Simulation summary

Compound & Symmetry & Functional & Result \\
\hline
L11 NiCu & R-3m & SevenNet-0 (machine-learned potential) & unit cell volume (hexagonal axes) 67.13 Å³; number of atoms in the cell 6 \\
SrZrN2 & R-3m & HSE06 & volume of the unit cell (hexagonal axes) 173.0 Å³; number of formula units Z 3 \\
RbCO & I4/mmm & MACE-MPA-0 (machine-learned potential) & unit cell volume 234.1 Å³; number of formula units Z 4; volume per atom 19.51 Å³ \\
Cs3Ga3V4O16 & P-1 & r2SCAN & unit cell volume 423.8 Å³; number of formula units Z 1; volume per atom 16.30 Å³ \\
Pd$_3$NaB & P6/mmm & PET-OMAD-S (machine-learned potential) & cell volume (Z = 2) 144.6 Å³ \\
LaPtSiN & P4/nmm & HSE06 & unit cell volume 132.2 Å³; number of formula units Z 2 \\
Pb2Au3I13 & R-3 & PBE & cell volume V (hexagonal axes, Z = 3) 5459 Å³ \\
VPbO$_2$Se & P4/mmm & PBEsol & volume of the conventional unit cell 77.06 Å³; number of atoms in the cell 5 \\
calcium metatantalate & C2/m & MACE-MPA-0 (machine-learned potential) & cell volume V 256.5 Å³; number of formula units Z 2; volume per atom 14.25 Å³ \\
Ti$_2$S & P6$_3$/mmc & PBEsol & unit-cell volume 93.14 Å³; number of atoms in the cell 6 \\
NbCu$_3$Se$_3$Te & R3m & vdW-DF & volume of the unit cell (hexagonal axes) 642.1 Å³; number of atoms in the cell 24 \\
GaNaAsH & P3m1 & PET-OMAD-S (machine-learned potential) & cell volume (Z = 1) 73.82 Å³ \\
Ta$_8$Li$_7$NaCs$_{16}$O$_{32}$ & P1 & r²SCANh & unit cell volume (64 atoms) 1261 Å³ \\
Rh$_2$BaB$_2$C & I4/mmm & r2SCAN & unit cell volume (12 atoms) 164.8 Å³ \\
BaHg2CdS4 & I222 & r²SCAN+rVV10 & cell volume (16 atoms) 419.8 Å³; volume per atom 26.24 Å³ \\
MnHfAs & Pnma & r2SCAN & unit cell volume (Z = 4) 191.2 Å³ \\
Pb$_3$SnSTe$_3$ & Pmm2 & HSE06 & unit cell volume 264.0 Å³; number of formula units Z 1 \\
ordered Ca$_{2}$Cu$_{2}$Te$_{0.5}$S$_{0.5}$Se$_{2}$ & P-1 & MACE-MPA-0 (machine-learned potential) & volume of the unit cell (14 atoms) 322.0 Å³ \\
PbCuLa & P6$_3$mc & HSE06 & unit cell volume 153.4 Å³; number of atoms in the cell 6 \\
SrBaH$_2$Cl$_2$ & P4mm & r2SCAN & unit cell volume (6 atoms) 129.0 Å³ \\
Mg$_5$SrTe$_2$Se$_4$ & C2 & PBEsol & volume of the unit cell 567.9 Å³; number of atoms in the cell 24 \\
K2HfF6 & P-62m & optB86b-vdW & unit cell volume (9 atoms) 122.6 Å³ \\
GaPt$_6$Ge & I-42m & MACE-MPA-0 (machine-learned potential) & conventional cell volume 246.7 Å³; number of formula units Z 2 \\
Rb2PtC2 & P-3m1 & AM05 & cell volume V 131.8 Å³; number of formula units Z 1; volume per atom 26.36 Å³ \\
BiHg$_3$AgO$_6$ & R-3c & r2SCAN & unit cell volume (hexagonal axes, 66 atoms) 1067 Å³; volume per atom 16.16 Å³ \\
Al$_2$IrV & P4/mmm & r2SCAN & volume of the conventional unit cell 56.60 Å³; number of formula units Z 1 \\
Sn$_3$Pt$_2$ & P6$_3$/mmc & PET-OMat-S (machine-learned potential) & conventional cell volume 223.5 Å³; number of atoms in the cell 10 \\
Pd$_2$Fe$_2$TiHf$_2$As$_4$ & Pm & r2SCAN & unit-cell volume (Z = 1) 184.7 Å³ \\
K2Na2PdH4 & Cmcm & r²SCAN+rVV10 & cell volume (Z = 4) 630.4 Å³ \\
Nd$_8$As$_7$AtO$_{32}$ & P1 & r2SCAN & unit cell volume 647.0 Å³; number of atoms in the cell 48; volume per atom 13.48 Å³ \\
AuPt$_3$Si$_6$ & R-3m & r2SCAN & cell volume V (hexagonal axes) 492.9 Å³; number of formula units Z 3; volume per atom 16.43 Å³ \\
Zn$_2$CdS$_2$Te & Imm2 & MACE-MPA-0 (machine-learned potential) & unit cell volume (12 atoms) 299.4 Å³ \\